{"formula": "KYS2O8", "sg": "P-3", "xc": "r2SCAN shifted to the HSE06 gap", "E_onset (direct absorption, α = 1/μm) [eV]": 7.63, "theoretical absorption onset relative to the band gap [eV]": 0.03, "E_onset (direct absorption, α = 10/μm) [eV]": 7.72, "α_direct at λ = 589 nm [per μm]": 0.00, "ideal solar cell efficiency for a 0.5 μm thick absorber with direct absorption only [%]": 0.0}
{"formula": "Al2Rh2Fe2TiHf", "sg": "P-4m2", "xc": "r2SCAN meta-GGA", "magnetization M [μ_B/atom]": 0.00}
{"formula": "Pd3Ni2", "sg": "I4/mmm", "case": "double counting: fixed, kelvin: 600", "xc": "PBEsol+DMFT at 600 K with a fixed double counting, paramagnetic", "paramagnetic DMFT band gap [eV]": 0.0, "largest long-lived local moment along one axis in paramagnetic DMFT [Bohr magnetons]": 0.70, "maximum DMFT instantaneous local moment √⟨m_z²⟩ [Bohr magnetons]": 1.06}
{"formula": "Sn incorporated on Al or Ga sites at the Al0.5Ga0.5As/GaAs(001) heterojunction interface", "case": "1.56×10¹⁴ atoms/cm²", "xc": "HSE06 hybrid DFT", "energy difference ΔE (Ga site in the bulk-like region of GaAs minus main interfacial site) [eV]": 0.06, "energy difference ΔE (Ga site in the 2nd GaAs atomic plane minus main interfacial site) [eV]": 0.04, "relative energy when substituting for Ga in the first Al0.5Ga0.5As atomic layer (main interface site = 0) [eV]": 0.00, "energy difference ΔE (Ga site in the bulk-like region of Al0.5Ga0.5As minus main interfacial site) [eV]": -0.03}
{"formula": "Rb2SnBr2I2", "sg": "I4/mmm", "case": "on the lattice of Rb2GeBr2I2", "xc": "HSE06 hybrid DFT", "theoretical energy band gap [eV]": 1.07}
{"formula": "VOF2", "sg": "Cc", "xc": "r2SCAN+U", "avg. Bader charge (V) [e]": 2.29, "avg. Bader charge (O) [e]": -0.88, "avg. Bader charge (F) [e]": -0.71}
{"formula": "Sc6IrAs2", "sg": "P-62m", "xc": "r2SCAN meta-GGA", "ΔH_f [eV atom⁻¹]": -1.01}
{"formula": "amorphous Hf41Zr32Al27 oxide", "xc": "r2SCAN+rVV10", "remark": "a learned potential made the glass; this method failed its lab check; its conductivities tend to be low", "AF thermal conductivity at 600 K [W/mK]": 1.11}